| formula | symmetry | method | result |
|---|---|---|---|
| W2MoSe6 | P3m1 | r²SCAN+rVV10 | Mo-site V_zz -7.01 ×10²¹ V/m²; electric field gradient asymmetry η at the molybdenum nucleus 0.00; absolute value of the nuclear quadrupole coupling constant of molybdenum 3.73 MHz; highest nuclear quadrupole resonance frequency of molybdenum 1.12 MHz |
| PbEu(OH)2Br2 | Cm | r²SCAN | Pb-site V_zz -17.3 ×10²¹ V/m²; electric field gradient asymmetry η at the lead nucleus 0.90; Eu-site V_zz 11.8 ×10²¹ V/m²; electric field gradient asymmetry η at the europium nucleus 0.62; absolute value of the nuclear quadrupole coupling constant of europium 259 MHz; highest nuclear quadrupole resonance frequency of europium 72.9 MHz |